When a random solid solution of MoO$_{0.133}$Te$_{1.867}$ (P6$_{3}$/mmc) is calculated with r²SCAN+rVV10 (remark: The cell didn't keep the structure that is given, since its atoms moved up to 0.9 Å from their sites, so its values are those of a distorted form), the mean lengths of the given structures bonds (Mo–Te) is 2.72 Å and the mean lengths of the given structures bonds (Mo–O) is 2.07 Å.